1. orthorhombic Sc3IrSi3 (scandium iridium silicide) (Pnma, orthorhombic): r²SCAN magnetic moment per formula unit 0.00 μB
2. tetragonal VNbO4 (vanadium niobium oxide) (I41/a, tetragonal): r²SCAN net magnetic moment 2.00 μB/formula unit